r²SCAN gives Rb2AgBrF8 [#71] a vibrational contribution to the entropy at 50 K of 61 J/(mol K), a vibrational contribution to the entropy at 100 K of 155 J/(mol K), a vibrational contribution to the entropy at 200 K of 295 J/(mol K), a vibrational contribution to the entropy at 298 K of 395 J/(mol K), a vibrational contribution to the entropy at 600 K of 590 J/(mol K) and a vibrational contribution to the entropy at 1000 K of 739 J/(mol K).